Computed values

ZnO (space group F-43m) was studied in DFT (PBE), where its unit cell volume (8 atoms) equals 98.14 Å³.